At the r2SCAN meta-GGA level, RuPt [Pmmn] shows a plasma frequency of 7.04 eV, a rms Fermi velocity of 5.68 ×10⁵ m/s, a resistivity times mean free path of 6.06 ×10⁻¹⁶ Ω m², a lowest plasma frequency of 5.48 eV, a highest plasma frequency of 7.82 eV and a resistivity times mean free path along best axis of 4.82 ×10⁻¹⁶ Ω m². At the r2SCAN meta-GGA level, Zr4CoPdAs2 [Pm] shows a plasma frequency of 2.15 eV, a rms Fermi velocity of 2.46 ×10⁵ m/s, a resistivity times mean free path of 28.0 ×10⁻¹⁶ Ω m², a lowest plasma frequency of 1.94 eV, a highest plasma frequency of 2.43 eV and a resistivity times mean free path along best axis of 22.3 ×10⁻¹⁶ Ω m².